First-principles data

RuCo3NiSi10 (space group No. 8) was studied in PET-OMat-S (machine-learned potential), where its unit cell volume (30 atoms) equals 401.3 Å³ and its volume per atom equals 13.38 Å³.
Ag2ZnF4 (space group No. 82) was studied in DFT-LDA, where its unit cell volume (14 atoms) equals 269.7 Å³.
Within HSE06 hybrid DFT, BaSrMg2In6 (space group No. 21) is found to have a unit cell volume of 577.2 Å³ and a number of atoms in the cell of 20.
KLaVS4 (space group No. 2) was studied in r2SCAN+rVV10, where its unit cell volume equals 363.6 Å³ and its number of formula units Z equals 2.
GeI3Br4 (space group No. 38) was studied in r2SCAN+rVV10, where its unit cell volume (Z = 2) equals 624.5 Å³.
Ca2PdO4 (space group No. 227) was studied in N12, where its volume of the conventional unit cell (56 atoms) equals 781.7 Å³.
CuGaO2 (space group No. 156) was studied in SevenNet-l3i5 (machine-learned potential), where its cell volume V (4 atoms) equals 49.20 Å³.
Cs3Au(CN)2 (space group P-3m1) was studied in r2SCAN meta-GGA, where its unit cell volume equals 232.6 Å³ and its number of formula units Z equals 1.
Within optB88-vdW, ScTi2Si2 (space group No. 127) is found to have a volume of the conventional unit cell (Z = 2) of 164.1 Å³.
Within PET-MAD-S 1.6 (machine-learned potential), NaAsNCl (space group R3m) is found to have a cell volume (hexagonal axes, Z = 3) of 192.9 Å³ and a volume per atom of 16.08 Å³.
Within PET-OMat-S (machine-learned potential), B5N2PAs2 (space group No. 8) is found to have a unit cell volume of 201.7 Å³ and a number of atoms in the cell of 20.
In7As2Sb5 (space group No. 160) was studied in r2SCAN meta-GGA, where its unit-cell volume (hexagonal axes, 42 atoms) equals 1398 Å³.